First-principles data

[r²SCAN+rVV10] chalcopyrite CuGaTe2: ρ_calc = 5.99 g cm⁻³, energy relative to competing phases = -33 meV per atom, cohesive energy = 3.36 eV/atom [lab value: density = 5.87 g/cm³ (chalcopyrite), cohesive energy = 3.239 eV per atom (heat of atomization)]
[HSE06] Zr(CO3)F2 in Cmm2: computed band-gap energy = 5.2 eV
[PBE+D3(BJ)] Hf3ZrSe5Te3 in Pm, neutral V_Te (site 2 of 3), 24-atom simulation cell, with respect to the elemental phases: formation energy = 3.1 eV
[r2SCAN] AgTeS in P213: ΔE_f = 0.0 eV/atom